{"formula": "CoFe7B4", "sg": "#38", "case": "at 12 GPa", "xc": "GGA-PBEsol", "longest Fe–neighbour distance in the first coordination sphere [Å]": 2.616, "relative change in volume ΔV/V_0 [%]": -4.211}
{"formula": "Sc4SeS4", "sg": "C2/m", "xc": "HSE", "calculated E_gap [eV]": 0.00}
{"formula": "Fe3Rh2Pd3", "sg": "Pmmm", "xc": "r²SCAN", "magnetic moment at the Rh site [μ_B]": 0.99}
{"formula": "Ba4PS2", "sg": "#63", "xc": "r2SCAN+rVV10", "P-site V_zz [×10²¹ V/m²]": -3.68, "asymmetry parameter η of the P EFG tensor": 0.83, "S-site V_zz [×10²¹ V/m²]": -0.18, "asymmetry parameter η of the S EFG tensor": 0.96, "S quadrupolar coupling magnitude [MHz]": 0.310, "max. NQR freq. (S) [MHz]": 0.177}
{"formula": "Ba2InRuO6", "sg": "#164", "xc": "r2SCAN shifted to the HSE06 gap", "refractive index for 589 nm light polarised normal to the c axis": 2.35, "refractive index for 589 nm light polarised parallel to the c-axis": 2.39}
{"formula": "Ag3SF", "sg": "#146", "xc": "r²SCAN", "spontaneous polarization [μC/cm²]": 7.0, "ferroelectric switching barrier (upper bound) [meV atom⁻¹]": 11.7, "upper bound on the polar well depth [meV atom⁻¹]": 11.7, "upper bound on the ideal switching field [MV/cm]": 21.3, "nonpolar reference energy per atom above the polar state [meV atom⁻¹]": 11.7}
{"formula": "GeClF3", "sg": "P21", "xc": "r2SCAN + spin-orbit coupling", "r2SCAN band gap with spin-orbit coupling [eV]": 5.20}
{"formula": "ferroelectric LiTaO3", "sg": "R3c", "case": "Gd on Li's site", "xc": "r2SCAN with HSE06 band edges", "remark": "further charges may be stable; 4f levels left out", "E(1+/2+) - E_VBM [eV]": 4.88, "E_CBM - E(1+/2+) [eV]": 0.50}
{"formula": "PtZn2Al", "sg": "P4/mmm", "xc": "r²SCAN", "calculated density [g/cm³]": 10.33, "mean distance to the closest neighbouring atom [Å]": 2.674, "cell parameter a [Å]": 3.781, "c lattice constant [Å]": 3.967, "average of the 13 shortest interatomic distances from the Zn site [Å]": 2.800}
{"formula": "NiTa2O6 (nickel tantalate)", "sg": "#146", "xc": "r2SCAN+U", "calculated E_gap [eV]": 3.67}
{"formula": "CoNiGe2", "sg": "#26", "xc": "r²SCAN", "nearest-neighbour bond length d(Co–Ge) [Å]": 2.31, "nearest-neighbour bond length d(Ni–Ge) [Å]": 2.32}
{"formula": "CaHfN2", "sg": "#166", "case": "(10-14) slab", "xc": "r²SCAN", "surface energy per unit area [J m⁻²]": 1.12}
{"formula": "Ca2Pd4GaSi3", "sg": "#115", "xc": "r²SCAN", "average Bader volume of Ca [Å^3]": 13.3, "average Bader volume of Pd [Å^3]": 21.6, "average Bader volume of Ga [Å^3]": 15.4, "average Bader volume of Si [Å^3]": 16.3}
{"formula": "VCuGe2", "sg": "#129", "xc": "r²SCAN", "bulk resistivity times mean free path along the axis where the product is largest [×10⁻¹⁶ Ω m²]": 59.0}
{"formula": "Ba2Au2SnAs", "sg": "#187", "case": "(11-20) slab, 6.9 Å film", "xc": "MACE-MPA-0 (machine-learned potential)", "surface energy per unit area [J m⁻²]": 0.57}
{"formula": "Ti4SnSbN2", "sg": "#187", "xc": "r²SCAN", "nearest-neighbour bond length d(Ti–N) [Å]": 2.11, "nearest-neighbour bond length d(Ti–Sb) [Å]": 2.86, "nearest-neighbour bond length d(Ti–Sn) [Å]": 2.96}